Computed values

Nd2Rh3Ge5 in Ibam / r2SCAN meta-GGA / total magnetic moment μ<sub>tot</sub> excluding 4f electrons 0.00 μB per formula unit
Ho2Cu2O5 in Pna21 / r2SCAN+U / total magnetic moment μ<sub>tot</sub> excluding 4f electrons 0.00 μB per formula unit